{"compound": "MgHf2Sn", "space_group": "P4/mmm", "method": "PET-OMAD-S (machine-learned potential)", "bulk modulus [GPa]": 88}
{"compound": "Fe6CoGe", "space_group": "Fm-3m", "method": "r2SCAN, with independent particles", "film's extinction coefficient k at 365 nm": 2.95, "film's refractive index n at 365 nm": 2.20}
{"compound": "ZrTi2N3", "space_group": "P-3m1", "system": "neutral H interstitial (H_i), relative to the pure elements, supercell of 48 atoms", "method": "r2SCAN+rVV10", "defect formation energy [eV]": 1.79}
{"compound": "SrNi2P2", "space_group": "I4/mmm", "method": "r²SCAN", "plasma energy [eV]": 4.9, "root mean square Fermi speed [×10⁶ m/s]": 0.52, "coupling weighted logarithmic mean phonon energy [meV]": 16, "coupling weighted root mean square phonon energy [meV]": 21, "lambda times mean square phonon energy [meV²]": 280, "phonon energy below which half of lambda lies [meV]": 14}
{"compound": "chalcopyrite CuGaTe2", "method": "HSE06 + spin-orbit coupling", "undoped conductivity over relaxation time (a, 600 K) [×10¹⁸ per Ω m s]": 3.6e-05, "undoped conductivity over relaxation time (a, 900 K) [×10¹⁸ per Ω m s]": 0.0038, "undoped conductivity over relaxation time (c, 600 K) [×10¹⁸ per Ω m s]": 3.2e-05, "undoped conductivity over relaxation time (c, 900 K) [×10¹⁸ per Ω m s]": 0.0033}
{"compound": "NaCaAcCl6", "space_group": "P-31c", "method": "r2SCAN+rVV10", "mean Bader basin volume (Na) [Å³]": 9.9, "mean Bader basin volume (Ca) [Å³]": 13.0, "mean Bader basin volume (Ac) [Å³]": 24.8, "mean Bader basin volume (Cl) [Å³]": 35.7}
{"compound": "Nb2AlC in contact with AlSb (001)", "method": "r²SCAN", "interface energy [J/m²]": 1.22}
{"compound": "Ag5Cu3", "space_group": "P2/m", "method": "MACE-MPA-0 (machine-learned potential)", "volume [Å³ per atom]": 15.8}
{"compound": "KSbS2 (102) surface", "space_group": "C2/c", "method": "r2SCAN+rVV10", "surface ionization energy [eV]": 4.48}
{"compound": "Ag3Sc(AsO4)2", "space_group": "C2/m", "system": "electrons", "method": "r2SCAN + spin-orbit coupling", "Seebeck coefficient at 300 K (doping 1e+18 per cm³) [μV/K]": -374, "Seebeck coefficient at 300 K (doping 1e+19 per cm³) [μV/K]": -186, "Seebeck coefficient at 300 K (doping 1e+20 per cm³) [μV/K]": -56}
{"compound": "Ca3MgPd4", "space_group": "P4/mmm", "method": "r²SCAN", "states at the Fermi level per eV per atom of its element (Ca 3d)": 0.31, "states at the Fermi level per eV per atom of its element (Pd 4d)": 0.16}
{"compound": "LiBaP (11-20) surface", "space_group": "P-6m2", "system": "thickness t = 17.5 Å", "method": "HSE", "calculated smallest direct gap [eV]": 1.210}
{"compound": "Ni2AuZn", "space_group": "P4/mmm", "system": "under 7.5 GPa pressure", "method": "HSE", "remark": "doubtful: the cell isn't fully relaxed", "calculated band gap [eV]": 0.00}
{"compound": "VPt3Se6Te2", "space_group": "P3m1", "system": "-2% strain applied along the [11-20] axis", "method": "r2SCAN+D3(BJ)", "mean transverse strain [%]": 0.975}
{"compound": "Sr2Pt2Ga", "space_group": "C2/c", "method": "r²SCAN", "states at Fermi level with spin-orbit coupling [per eV per atom]": 0.21}
{"compound": "PtLi2Cu4", "space_group": "I4/mmm", "method": "vdW-DF-cx", "volume [Å³ per atom]": 13.6}
{"compound": "Sr6Te3SeS2", "space_group": "C2/m", "system": "at 600 K", "method": "r2SCAN+rVV10", "median free path (heat carriers) [nm]": 18, "median speed (heat carriers) [km/s]": 2.0, "median lifetime (heat carriers) [ps]": 7.6}
{"compound": "ordered ZnIn0.5Ga2.5", "space_group": "Immm", "method": "r²SCAN", "remark": "metallic, and in good metals electrons carry most of the heat", "bulk over shear modulus": 4.92, "longitudinal sound speed [km/s]": 3.27, "transverse sound speed [km/s]": 1.31, "mean sound speed [km/s]": 1.48, "Debye temperature [K]": 167, "minimum lattice thermal conductivity [W/(m K)]": 0.47}
{"compound": "amorphous Si81P19 oxide", "method": "r2SCAN+rVV10", "remark": "a learned potential made the glass; this method failed its lab check; its conductivities tend to be low", "Allen-Feldman thermal conductivity (100 K) [W/(m K)]": 0.420, "Allen-Feldman thermal conductivity (150 K) [W/(m K)]": 0.583, "Allen-Feldman thermal conductivity (200 K) [W/(m K)]": 0.699, "Allen-Feldman thermal conductivity (250 K) [W/(m K)]": 0.784, "Allen-Feldman thermal conductivity (400 K) [W/(m K)]": 0.940, "Allen-Feldman thermal conductivity (500 K) [W/(m K)]": 0.998}
{"compound": "CsCl-type LuPd", "space_group": "Pm-3m", "method": "r²SCAN", "bulk modulus [GPa]": 110}
{"compound": "ZrTaSi", "space_group": "I4/mmm", "method": "SG4", "volume [Å³ per atom]": 17.8}
{"compound": "a-Sb35Ge25Se40", "method": "r2SCAN with HSE06's shift", "remark": "a learned potential made the glass", "refractive index at 1550 nm": 4.228}
{"compound": "RbK4CuO2Se", "space_group": "P4/mmm", "method": "r2SCAN+rVV10", "distance to the next valence band [eV]": 0.00}
{"compound": "BaSrBi2O6", "space_group": "Cm", "method": "HSE", "calculated band gap [eV]": 0.84}